First-principles data

Compound, Space group, Theory, Result
InMg4Zn3, "P4/mmm, No. 123", DFT-r2SCAN, abs(CQ) for In 8.14 MHz; highest In NQR frequency 1.36 MHz
Br2Cl2Ga2Pb, "C2/m, No. 12", r²SCAN+rVV10, abs(CQ) for Cl 10.6 MHz; highest Cl NQR frequency 5.35 MHz
S2Sc4Zn, "Cmcm, No. 63", DFT-r2SCAN, abs(CQ) for S 0.881 MHz; highest S NQR frequency 0.496 MHz
Br8CeRbZn2, "R-3, No. 148", r²SCAN+U, abs(CQ) for Zn 12.7 MHz; highest Zn NQR frequency 3.82 MHz
Au2CaGaZn2, "P-3m1, No. 164", DFT-r2SCAN, abs(CQ) for Zn 18.4 MHz; highest Zn NQR frequency 5.53 MHz; gallium electric field gradient (Vzz) 0.30 ×10²¹ V/m²; asymmetry parameter η of the Ga EFG tensor 0.00; abs(CQ) for Ga 1.23 MHz; highest Ga NQR frequency 0.615 MHz
Cu2Zn7Ga2, C2/m, DFT-r2SCAN, abs(CQ) for Ga 16.1 MHz; highest Ga NQR frequency 9.08 MHz
Br3Ce3O6Ta, "P63/m, No. 176", r²SCAN+U, abs(CQ) for O 0.812 MHz; highest O NQR frequency 0.225 MHz; bromine electric field gradient (Vzz) -7.23 ×10²¹ V/m²; asymmetry parameter η of the Br EFG tensor 0.60; abs(CQ) for Br 54.0 MHz; highest Br NQR frequency 28.6 MHz
CoGa4La, "Pmma, No. 51", DFT-r2SCAN, abs(CQ) for Co 16.2 MHz; highest Co NQR frequency 3.47 MHz
BaCaIn2Sn2, "P-3m1, No. 164", DFT-r2SCAN, abs(CQ) for Ca 0.703 MHz; highest Ca NQR frequency 0.151 MHz; indium electric field gradient (Vzz) 3.41 ×10²¹ V/m²; asymmetry parameter η of the In EFG tensor 0.00; abs(CQ) for In 63.6 MHz; highest In NQR frequency 10.6 MHz
B2GaRu5V2, "P4/mbm, No. 127", DFT-r2SCAN, abs(CQ) for Ga 10.6 MHz; highest Ga NQR frequency 5.30 MHz; boron electric field gradient (Vzz) 0.27 ×10²¹ V/m²; asymmetry parameter η of the B EFG tensor 0.30; abs(CQ) for B 0.267 MHz; highest B NQR frequency 0.135 MHz
Zr4GaAl, P4/mcc, DFT-r2SCAN, abs(CQ) for Ga 31.2 MHz; highest Ga NQR frequency 15.6 MHz; aluminum electric field gradient (Vzz) 1.50 ×10²¹ V/m²; asymmetry parameter η of the Al EFG tensor 0.00; abs(CQ) for Al 5.32 MHz; highest Al NQR frequency 1.60 MHz
Mn2O8Zn, "P-3, No. 147", r²SCAN+rVV10, abs(CQ) for Mn 8.48 MHz; highest Mn NQR frequency 2.54 MHz
Fe2GaMnN, "C2/m, No. 12", DFT-r2SCAN, abs(CQ) for N 0.410 MHz; highest N NQR frequency 0.403 MHz
IrMgNbO6, "P42nm, No. 102", DFT-r2SCAN, abs(CQ) for Nb 54.3 MHz; highest Nb NQR frequency 8.85 MHz
MgS4Sc8, "I4/m, No. 87", DFT-r2SCAN, abs(CQ) for S 1.65 MHz; highest S NQR frequency 0.840 MHz
Ni10SrZr, "Pmmm, No. 47", DFT-r2SCAN, abs(CQ) for Zr 38.7 MHz; highest Zr NQR frequency 11.5 MHz
K2HfBr5Cl, I4mm, r²SCAN+rVV10, abs(CQ) for Hf 572 MHz; highest Hf NQR frequency 122 MHz; chlorine electric field gradient (Vzz) 4.35 ×10²¹ V/m²; asymmetry parameter η of the Cl EFG tensor 0.00; abs(CQ) for Cl 8.59 MHz; highest Cl NQR frequency 4.30 MHz
Zr3Zn2Al, Cmmm, DFT-r2SCAN, abs(CQ) for Al 3.44 MHz; highest Al NQR frequency 1.00 MHz
SrNi4Ga2, I4/mcm, DFT-r2SCAN, abs(CQ) for Ni 9.32 MHz; highest Ni NQR frequency 4.77 MHz; gallium electric field gradient (Vzz) 5.84 ×10²¹ V/m²; asymmetry parameter η of the Ga EFG tensor 0.25; abs(CQ) for Ga 24.1 MHz; highest Ga NQR frequency 12.2 MHz
BaGa2RuZn, "P4/mmm, No. 123", DFT-r2SCAN, abs(CQ) for Ru 15.2 MHz; highest Ru NQR frequency 4.56 MHz; zinc electric field gradient (Vzz) -13.8 ×10²¹ V/m²; asymmetry parameter η of the Zn EFG tensor 0.00; abs(CQ) for Zn 40.8 MHz; highest Zn NQR frequency 12.2 MHz
Y8GeAs3Te3, R-3m, r²SCAN+rVV10, abs(CQ) for As 13.1 MHz; highest As NQR frequency 6.72 MHz; tellurium electric field gradient (Vzz) -3.14 ×10²¹ V/m²; asymmetry parameter η of the Te EFG tensor 0.30
LiNSTh, "P4/nmm, No. 129", DFT-r2SCAN, abs(CQ) for Th 2639 MHz; highest Th NQR frequency 792 MHz; nitrogen electric field gradient (Vzz) 0.69 ×10²¹ V/m²; asymmetry parameter η of the N EFG tensor 0.00; abs(CQ) for N 0.342 MHz; highest N NQR frequency 0.256 MHz
KPSe5Ti, "C2/m, No. 12", r²SCAN+rVV10, abs(CQ) for Ti 16.4 MHz; highest Ti NQR frequency 3.46 MHz; phosphorus electric field gradient (Vzz) 1.88 ×10²¹ V/m²; asymmetry parameter η of the P EFG tensor 0.89
Na2Ni2O6Pt, "C2/m, No. 12", r²SCAN+U, abs(CQ) for Ni 20.3 MHz; highest Ni NQR frequency 10.3 MHz